First-principles data

Rb6I3BrCl2 in #12 | r²SCAN+rVV10 | Rb 4p orbital occupancy per atom 6.0 | centre of gravity of the occupied Rb 4p states with respect to the top of the valence band -9.41 eV | I 5p orbital occupancy per atom 5.7 | centre of gravity of the occupied I 5p states with respect to the top of the valence band -0.45 eV | Br 4p orbital occupancy per atom 5.8 | centre of gravity of the occupied Br 4p states with respect to the top of the valence band -1.15 eV